Formula, Space group, Functional, Result
LiPd2GaO6, "C2/m, monoclinic", "PET-MAD, harmonic (on a structure that the potential relaxed and DFT didn't)", "first phononic band gap edge ratio from a machine-learned interatomic potential (upper/lower, 1 when there is no gap) 1.11; ZPE (MLIP) 70.1 meV atom⁻¹; vibrational entropy at 298 K by a learned potential 173 J/(mol K); harmonic heat capacity at 298 K by a learned potential 186 J/(mol K)"
MgBe4S5, "I-4, tetragonal", "r2SCAN, quasi-harmonic to first order, at constant pressure, with the electrons' part, if any", Cp(300 K) from r2SCAN 193 J/(mol K)